Within DFT (r2SCAN), BaNiSn (space group P2<sub>1</sub>/c, #14) is found to have a ⟨ε<sub>2</sub>^inter⟩ (800–2500 nm) of 29.

Y<sub>4</sub>RuCu<sub>2</sub>In (space group R-3m, #166) was studied in DFT (r2SCAN), where its ⟨ε<sub>2</sub>^inter⟩ (800–2500 nm) equals 36.

Within DFT (r2SCAN), Au<sub>7</sub>Zn<sub>2</sub>Al (space group P3m1, #156) is found to have a ⟨ε<sub>2</sub>^inter⟩ (800–2500 nm) of 43.

Within DFT (r2SCAN), Pt3Cu2Ga (space group Cmmm) is found to have a ⟨ε<sub>2</sub>^inter⟩ (800–2500 nm) of 22.

ZrZnIn (space group Cmmm) was studied in DFT (r2SCAN), where its ⟨ε<sub>2</sub>^inter⟩ (800–2500 nm) equals 33.

Within DFT (r2SCAN), Ti<sub>3</sub>AuAl<sub>2</sub> (space group P4/mmm, #123) is found to have a ⟨ε<sub>2</sub>^inter⟩ (800–2500 nm) of 32.

Within r2SCAN+rVV10, Y<sub>8</sub>SiBi<sub>3</sub>Te<sub>4</sub> (space group R-3m, #166) is found to have a ⟨ε<sub>2</sub>^inter⟩ (800–2500 nm) of 2.4.

Within DFT (r2SCAN), La<sub>4</sub>NbN<sub>5</sub> (space group I4, #79) is found to have a ⟨ε<sub>2</sub>^inter⟩ (800–2500 nm) of 9.4.

Hf<sub>2</sub>Pd<sub>3</sub>Cu<sub>3</sub> (space group R32, #155) was studied in DFT (r2SCAN), where its ⟨ε<sub>2</sub>^inter⟩ (800–2500 nm) equals 9.8.

Ir<sub>2</sub>B (space group Fdd2, #43) was studied in DFT (r2SCAN), where its ⟨ε<sub>2</sub>^inter⟩ (800–2500 nm) equals 58.

Within DFT (r2SCAN), PdCu4 (space group P42/m) is found to have a ⟨ε<sub>2</sub>^inter⟩ (800–2500 nm) of 23.

Within DFT (r2SCAN), PdCu<sub>6</sub>Au (space group P4/mmm, #123) is found to have a ⟨ε<sub>2</sub>^inter⟩ (800–2500 nm) of 44.

BaIr<sub>2</sub>Al<sub>2</sub> (space group P4/nmm, #129) was studied in DFT (r2SCAN), where its ⟨ε<sub>2</sub>^inter⟩ (800–2500 nm) equals 26.

Within r2SCAN+rVV10, CaLaAu<sub>2</sub>Sb<sub>2</sub> (space group P6<sub>3</sub>/mmc, #194) is found to have a ⟨ε<sub>2</sub>^inter⟩ (800–2500 nm) of 11.

Pd<sub>2</sub>Pt<sub>3</sub>Cu<sub>3</sub> (space group C2/m, #12) was studied in DFT (r2SCAN), where its ⟨ε<sub>2</sub>^inter⟩ (800–2500 nm) equals 66.

Y<sub>2</sub>Pd<sub>2</sub>B<sub>2</sub>CN (space group P4mm, #99) was studied in DFT (r2SCAN), where its ⟨ε<sub>2</sub>^inter⟩ (800–2500 nm) equals 8.7.